Simulation summary

the study of adsorption in BEEF-vdW (on RPBE's structures) run on Ga7Ni3 in Im-3m, cubic, (111) surface plane finished: BEEF-vdW error estimate for E_ads(H) = 0.09 eV, σ(E_ads) of CO from the BEEF-vdW ensemble = 0.11 eV, BEEF-vdW ensemble spread of the difference between the H* and CO* binding energies = 0.09 eV